DFT results

| compound | symmetry | theory | shortest O–neighbor distance in the first coordination shell [Å] | maximum first-shell O–neighbour separation r_max [Å] |
|---|---|---|---|---|
| AuSb3O6 | P2/m, #10 | PBEsol | 1.996 | 2.371 |